DFT results

crystal, symmetry, case, experiment, functional, remark, result
t-HfO2, -, -, HfO2 (phase not stated): electronic permittivity 4 (from refractive index squared), GGA-PBEsol, -, mean electronic relative permittivity 5.133
Na4HI3, Pm-3m, -, -, GGA-PBE, -, mean electronic relative permittivity 3.310; long-wavelength refractive index (mean over directions) 1.819; birefringence (extraordinary less ordinary index) 0.000
MgO, -, -, "electronic permittivity 3.01, refractive index 1.736 (visible spectrum)", GGA-PBEsol, -, mean electronic relative permittivity 3.164; long-wavelength refractive index (mean over directions) 1.779; birefringence (extraordinary less ordinary index) 0.000
Li8Te3O, "Pm-3m, No. 221", -, -, GGA-PBEsol, -, mean electronic relative permittivity 5.102; long-wavelength refractive index (mean over directions) 2.259; birefringence (extraordinary less ordinary index) 0.000
TiSiO4, "P-42_1m, No. 113", -, -, GGA-PBE, -, mean electronic relative permittivity 5.890
TiO2, "P4_2/nmc, No. 137", -, "TiO2 (phase not stated): refractive index 2.71 (polymorph); TiO2 (rutile, P42/mnm): electronic permittivity 7.3 (square of refractive index), size of the birefringence 0.285", GGA-PBE, -, mean electronic relative permittivity 7.860; long-wavelength refractive index (mean over directions) 2.804; birefringence (extraordinary less ordinary index) -0.481
LiNbO3-type MgTiO3, R3c, -, "MgTiO3 (geikielite (hexagonal), R-3): refractive index 2.19 (mean index)", GGA-PBEsol, -, mean electronic relative permittivity 5.157; long-wavelength refractive index (mean over directions) 2.271; birefringence (extraordinary less ordinary index) -0.109
CdCSe3, "R-3c, No. 167", -, -, GGA-PBEsol, doubtful, mean electronic relative permittivity 11.91; long-wavelength refractive index (mean over directions) 3.451
ordered Hf0.75Zr0.25O2, "Amm2, No. 38", +1% uniaxial strain along [001], -, GGA-PBEsol, -, mean electronic relative permittivity 5.229; long-wavelength refractive index (mean over directions) 2.287
ordered KBr0.75Cl0.25, "Pm-3m, No. 221", -, -, r²SCAN, -, mean electronic relative permittivity 2.394; long-wavelength refractive index (mean over directions) 1.547; birefringence (extraordinary less ordinary index) 0.000
Rb3AgCl4, Pm-3m, -, -, DFT-LDA, -, mean electronic relative permittivity 3.207; long-wavelength refractive index (mean over directions) 1.791; birefringence (extraordinary less ordinary index) 0.000
YGaN2, "P3m1, No. 156", -, -, DFT-LDA, doubtful, mean electronic relative permittivity 7.239; long-wavelength refractive index (mean over directions) 2.690
K4Cl3F, "Pm-3m, No. 221", -, -, GGA-PBEsol, -, mean electronic relative permittivity 2.289; long-wavelength refractive index (mean over directions) 1.513; birefringence (extraordinary less ordinary index) 0.000
K4H3Br, "Pm-3m, No. 221", -, -, GGA-PBE, -, mean electronic relative permittivity 2.649; long-wavelength refractive index (mean over directions) 1.627; birefringence (extraordinary less ordinary index) 0.000
rocksalt KH, -, -, "refractive index 1.453 (at 589 nm, 298 K)", GGA-PBEsol, -, mean electronic relative permittivity 2.846; long-wavelength refractive index (mean over directions) 1.687; birefringence (extraordinary less ordinary index) 0.000
GaN, -, -, "electronic permittivity 5.35 (wurtzite, high-frequency), refractive index 2.33", GGA-PBEsol, -, mean electronic relative permittivity 6.060; long-wavelength refractive index (mean over directions) 2.462